compound	symmetry	theory	light transmittance τv of a 10 nm layer [%]	width of the hyperbolic frequency range [eV]	mean ε2 over 800–2500 nm (interband only, no Drude term)
SrLa2YS4	P2/m	r2SCAN	76	0.00	6.5
tetragonal AuBa4Pt2	No. 122	r2SCAN	65	0.00	25